Crystal  Symmetry  Functional  Result
Tl4HgBr6  P4/mnc  r²SCAN+rVV10  unit cell volume (22 atoms) 681.8 Å³
C10H8BCl2N2  P-1  LDA  unit cell volume (Z = 2) 463.3 Å³; volume per atom 10.07 Å³
GaMgPd₂  Fm3̄m  r2SCAN  unit cell volume 238.3 Å³; number of formula units Z 4; volume per atom 14.89 Å³
HfNa₂S₄Sr  P2/m  r2SCAN  unit cell volume 181.8 Å³; number of formula units Z 1
Pd₄Rh  R3̄m  PBEsol  unit cell volume (hexagonal axes) 214.9 Å³; number of atoms in the cell 15
Cu2Sb-type manganese aluminum germanide  P4/nmm  revTPSS  unit cell volume 86.58 Å³; number of formula units Z 2
BaTiS3  Cmmm  r²SCAN+SOC  unit cell volume 454.2 Å³; number of formula units Z 4
BrCa₂ITe  R3m  r²SCAN+rVV10  unit cell volume (hexagonal axes, 30 atoms) 1038 Å³
CoLi₃MnNiO₆  C2  r²SCANh  unit cell volume 198.5 Å³; number of formula units Z 2
GaRhU  P6̄2m  PET-OMat-S (machine-learned potential)  unit cell volume 167.9 Å³; number of formula units Z 3
lithium sodium sulfate  Cc  HSE06  unit cell volume 352.5 Å³; number of atoms in the cell 28; volume per atom 12.59 Å³
AlAs₂Ga₃P₂  Pmm2  PBE  unit cell volume 177.7 Å³; number of formula units Z 1
CdCu₄In  F4̄3m  r2SCAN  unit cell volume (24 atoms) 348.6 Å³
CsCl-type RuZr  -  SCAN  unit cell volume (Z = 1) 34.53 Å³
GaAl5P3As3  P3m1  PET-OMat-S (machine-learned potential)  unit cell volume 266.2 Å³; number of atoms in the cell 12
wurtzite beryllium telluride  -  PBE+D2  unit cell volume (4 atoms) 88.79 Å³